Calculated properties

## TiN(001) on top of wurtzite-structured ZnO(10−10)
r²SCAN+rVV10 with HSE06 band edges results
ΦBn: -0.588 eV

## Sn(100) on top of YScO3(001)
r²SCAN+rVV10 with HSE06 band edges results
remark: this method failed a lab check: a barrier's change between two metals on one substrate
ΦBn: 2.93 eV
ΦBp: 3.37 eV

## Cmcm NiB(010) on F-43m CdSe(110)
r²SCAN+rVV10 with HSE06 band edges results
remark: this method failed a lab check: a barrier's change between two metals on one substrate
ΦBn: 0.33 eV
ΦBp: 1.06 eV

## amorphous Si0.7Hf0.3O2 on 4H-SiC
r²SCAN with hybrid band edges results
remark: a learned potential made the glass; this method failed a lab check: barrier for electrons
conduction-band offset ΔEc (Si0.7Hf0.3O2 relative to 4H-SiC): 2.139 eV

## Ni3P(110) on top of SrS(100)
r²SCAN+rVV10 with HSE06 band edges results
remark: this method failed a lab check: a barrier's change between two metals on one substrate
ΦBn: 1.29 eV
ΦBp: 2.12 eV

## Pd(111) on top of MgWO4(010)
r²SCAN+rVV10 with HSE06 band edges results
remark: this method failed a lab check: a barrier's change between two metals on one substrate
ΦBn: 1.19 eV
ΦBp: 3.62 eV

## ZrH2(101) on top of hexagonal BN(0001)
r²SCAN+rVV10 with HSE06 band edges results
remark: this method failed a lab check: a barrier's change between two metals on one substrate
ΦBn: 2.21 eV
ΦBp: 3.31 eV

## WTe2(001) on top of P(010)
r²SCAN+rVV10 with HSE06 band edges results
remark: this method failed a lab check: a barrier's change between two metals on one substrate
ΦBn: 0.33 eV
ΦBp: 0.06 eV

## Fm-3m Al(100) on Fm-3m MgSe(100)
r²SCAN+rVV10 with HSE06 band edges results
remark: this method failed a lab check: a barrier's change between two metals on one substrate
ΦBn: 0.924 eV
ΦBp: 1.61 eV

## NbH2 on an In2AsP(110) substrate
r²SCAN with HSE06 band edges results
remark: this method failed its lab check
ΦBn: -0.21 eV
ΦBp: 0.96 eV

## YRh2(111) on top of Mg2Si(111)
r²SCAN+rVV10 with HSE06 band edges results
remark: this method failed a lab check: a barrier's change between two metals on one substrate
ΦBn: 0.08 eV
ΦBp: 0.46 eV

## Fe(110) on top of Sc2O3(110)
r²SCAN+rVV10 with HSE06 band edges results
remark: this method failed a lab check: a barrier's change between two metals on one substrate
ΦBn: 1.85 eV
ΦBp: 3.83 eV

## Re(10-10) on top of InGaSb2(100) [zincblende (110)]
r²SCAN+rVV10 with HSE06 band edges results
remark: this method failed a lab check: a barrier's change between two metals on one substrate
ΦBn: -0.100 eV
ΦBp: 0.213 eV

## Pt2Sn3 on an AlP(001) substrate
r²SCAN with HSE06 band edges results
remark: this method failed its lab check
ΦBn: 0.87 eV
ΦBp: 1.39 eV

## P4/mmm TiAl(110) on F-43m TiNiSn(110)
r²SCAN+rVV10 with HSE06 band edges results
remark: this method failed a lab check: a barrier's change between two metals on one substrate
ΦBn: 0.0359 eV
ΦBp: 0.559 eV

## 1L MoSSe (S side down) supported on Sc(10-10)
r²SCAN+rVV10 with HSE06 band edges results
remark: the sheet didn't stay whole; this method failed a lab check: a barrier's change between two contacts, against spectra
ΦBn: 0.831 eV
ΦBp: 1.12 eV

## PtTe on ZnO(10-10)
r²SCAN with HSE06 band edges results
remark: this method failed its lab check
ΦBn: 0.66 eV
ΦBp: 1.84 eV

## 1L TiS3 supported on Pt(111)
r²SCAN+rVV10 with HSE06 band edges results
remark: this method failed a lab check: a barrier's change between two contacts, against spectra
ΦBn: 0.211 eV
ΦBp: 0.904 eV

## Pt2Si on a SiGe(100) substrate
r²SCAN with HSE06 band edges results
ΦBn: 0.54 eV
ΦBp: 0.49 eV

## Cu2As on a 4H-SiC(000-1) substrate
r²SCAN with HSE06 band edges results
remark: this method failed its lab check
ΦBn: 1.44 eV
ΦBp: 1.70 eV

## TaIr3 on a Ga2AsP(001) substrate
r²SCAN with HSE06 band edges results
remark: this method failed its lab check
ΦBn: 0.69 eV
ΦBp: 1.12 eV

## Bi(0001) on top of baryte-structured BaSO4(001)
r²SCAN+rVV10 with HSE06 band edges results
ΦBn: 4.26 eV

## Co2Si(101) on top of RbLaS2(10-14), fit 2
r²SCAN+rVV10 with HSE06 band edges results
remark: this method failed a lab check: a barrier's change between two metals on one substrate
ΦBn: 0.355 eV
ΦBp: 3.07 eV

## Ir(001) on top of B-type pentoxide-structured Ta2O5(111)
r²SCAN+rVV10 with HSE06 band edges results
ΦBn: 1.53 eV